compound	space group	case	theory	result
Ti4MoRu3	P4/mmm, #123	-	SevenNet-l3i5 (machine-learned potential)	C44 48.37 GPa; Poisson's ratio (Voigt–Reuss–Hill average) 0.379; longitudinal wave velocity of the polycrystalline aggregate 6.075 km/s; polycrystalline shear wave velocity 2.679 km/s; Debye temperature from elastic wave velocities 365.4 K
NaNbTe2	P-6m2, #187	-	MACE-MPA-0 (machine-learned potential)	C44 22.27 GPa; Poisson's ratio (Voigt–Reuss–Hill average) 0.246; longitudinal wave velocity of the polycrystalline aggregate 3.679 km/s; polycrystalline shear wave velocity 2.136 km/s; Debye temperature from elastic wave velocities 239.9 K
Ni3InSn2	P6/mmm, #191	-	PBEsol	C44 57.10 GPa; direction-averaged ωp 4.439 eV; unscreened plasma energy in the basal plane 3.062 eV; ħω_p,c 6.354 eV; direction-averaged ρλ 16.79 10⁻¹⁶ Ω m²; ρ0λ within the basal plane 26.43 10⁻¹⁶ Ω m²
Nb5Fe	P4/mmm	-	SevenNet-l3i5 (machine-learned potential)	C44 26.08 GPa; Poisson's ratio (Voigt–Reuss–Hill average) 0.429; longitudinal wave velocity of the polycrystalline aggregate 5.250 km/s; polycrystalline shear wave velocity 1.856 km/s; Debye temperature from elastic wave velocities 244.0 K
TiNiCo2	P4/mmm	on the lattice of TiRhCo2	SevenNet-l3i5 (machine-learned potential)	C44 49.46 GPa; Poisson's ratio (Voigt–Reuss–Hill average) 0.344; longitudinal wave velocity of the polycrystalline aggregate 5.119 km/s; polycrystalline shear wave velocity 2.497 km/s; Debye temperature from elastic wave velocities 356.4 K
GaAlTe2	P-6m2	-	PET-OMAD-S+D3(BJ) (machine-learned potential)	C44 10.63 GPa; Poisson's ratio (Voigt–Reuss–Hill average) 0.285
CsLaSe2	R-3m	-	PET-OMAD-S (machine-learned potential)	C44 18.85 GPa; Poisson's ratio (Voigt–Reuss–Hill average) 0.307; longitudinal wave velocity of the polycrystalline aggregate 3.174 km/s; polycrystalline shear wave velocity 1.674 km/s; Debye temperature from elastic wave velocities 170.3 K
BaSrPCl	R3m, #160	-	PET-MAD-S 1.6 (machine-learned potential)	C44 17.88 GPa; Poisson's ratio (Voigt–Reuss–Hill average) 0.233; longitudinal wave velocity of the polycrystalline aggregate 3.758 km/s; polycrystalline shear wave velocity 2.217 km/s; Debye temperature from elastic wave velocities 228.4 K